{"compound": "WMnCoIr", "space_group": "Pmmm", "method": "r²SCAN + spin-orbit coupling", "magnetocrystalline anisotropy constant [MJ/m³]": 12.7, "magnetic anisotropy energy (MAE) [meV per magnetic atom]": 2.1, "total spin magnetisation (μ₀M_spin) [T]": 0.20}
{"compound": "CoRu4Al5", "space_group": "P4/mmm", "method": "r²SCAN + spin-orbit coupling", "magnetocrystalline anisotropy constant [MJ/m³]": 0.052, "magnetic anisotropy energy (MAE) [meV per magnetic atom]": 0.042}